Computed values

VTiCN in P2/m
functional: PET-OMat-S (machine-learned potential)
unit-cell volume: 75.02 Å³
number of formula units Z: 2
volume per atom: 9.377 Å³

HfSn2O6 in I4/mmm
functional: MACE-MPA-0 (machine-learned potential)
cell volume: 197.7 Å³
number of atoms in the cell: 18
volume per atom: 10.98 Å³

WOF3 in Immm
functional: r2SCAN+rVV10
volume of the conventional unit cell: 121.5 Å³
number of atoms in the cell: 10

TaMoC2 in P-6m2
functional: r²SCAN
conventional cell volume: 43.72 Å³
number of formula units Z: 1